Compound	Symmetry	Method	Remark	Result
ScGaZnO4	#160	PET-MAD-S 1.6+D3(BJ) (machine-learned potential)	-	unit cell volume (hexagonal axes, 21 atoms) 234.5 Å³; volume per atom 11.17 Å³
Mg2TaN3	#36	DFT (PBEsol)	-	unit cell volume (24 atoms) 314.8 Å³
Ba2SrC6F5	#156	DFT (r2SCAN)	-	unit cell volume (Z = 1) 185.5 Å³
SnSi2CGe2	#44	PET-MAD-S 1.6 (machine-learned potential)	-	unit cell volume 229.1 Å³; number of formula units Z 2
TiN	-	DFT (PBEsol)	-	unit cell volume (8 atoms) 74.42 Å³
ScGa3N4	#187	PET-OMat-S (machine-learned potential)	-	unit cell volume 95.95 Å³; number of formula units Z 1
Ni4Mo3WS16	#5	DFT (r2SCAN)	-	unit cell volume 789.9 Å³; number of atoms in the cell 48
RuFe3Cd4	P4/mmm	hybrid DFT (HSE06)	doubtful: the cell isn't fully relaxed	unit cell volume 136.7 Å³; number of formula units Z 1
ZnSiAsSb	#160	DFT (PBE)	-	unit cell volume (hexagonal axes) 311.5 Å³; number of atoms in the cell 12; volume per atom 25.96 Å³
ZnSc2CrO6	#2	r2SCAN+U	-	unit cell volume 238.8 Å³; number of atoms in the cell 20
AuSnIn2	#6	HSEsol	doubtful: it relaxed to a cell whose proportions differ from the given one's by over 8%	unit cell volume 96.11 Å³; number of formula units Z 1; volume per atom 24.03 Å³
Mg2ZnS2Te	P3m1	DFT (PBEsol)	-	unit cell volume 116.0 Å³; number of formula units Z 1; volume per atom 19.34 Å³